At the r2SCAN+rVV10 level, Pt₃GaO₈ [R3̄m, #166] (remark: without LO-TO splitting) shows a highest Γ-point phonon frequency of 605 cm-1.
According to optB88-vdW, Ti₃Te₂Se [R32, #155] (on the lattice of Zr3Te2Se) (remark: without LO-TO splitting) has a highest Γ-point phonon frequency of 208 cm-1.
At the MACE-MPA-0 (machine-learned potential) level, SrTiSb [I4/mmm, #139] (+1% biaxial strain in the (110) plane) (remark: without LO-TO splitting) shows a highest Γ-point phonon frequency of 164 cm-1.
At the r2SCAN+U level, NiGe(BO₃)₂ [R3̄, #148] (remark: without LO-TO splitting) shows a highest Γ-point phonon frequency of 1253 cm-1.
According to DFT (PBEsol), Al4N3P [P3m1] (remark: without LO-TO splitting) has a highest Γ-point phonon frequency of 745 cm-1.
At the DFT (PBEsol) level, Sn4MgS5 [R-3m] (remark: without LO-TO splitting) shows a highest Γ-point phonon frequency of 268 cm-1.
At the r2SCAN meta-GGA level, monazite-type SmPO₄ (remark: without LO-TO splitting) shows a highest Γ-point phonon frequency of 1103 cm-1.
At the r2SCAN meta-GGA level, CuHfAs2 [R-3m] (remark: without LO-TO splitting) shows a highest Γ-point phonon frequency of 195 cm-1.
At the r2SCAN meta-GGA level, Ca₁₀(PO₄)₆Te [P3̄, #147] (remark: without LO-TO splitting) shows a highest Γ-point phonon frequency of 1119 cm-1.
According to MACE-MPA-0 (machine-learned potential), HfTi₂Mo [Immm, #71] (on the lattice of HfTi2Cr) (remark: without LO-TO splitting) has a highest Γ-point phonon frequency of 241 cm-1.
At the MACE-MPA-0+D3(BJ) (machine-learned potential) level, BaB2HfO6 [R-3] (+1% uniaxial strain along [11-20]) (remark: without LO-TO splitting) shows a highest Γ-point phonon frequency of 1201 cm-1.
At the DFT (PBEsol) level, KHS [P2₁/m, #11] (+2.4% biaxial strain in the (001) plane, other dimensions held) (remark: without LO-TO splitting) shows a highest Γ-point phonon frequency of 2554 cm-1.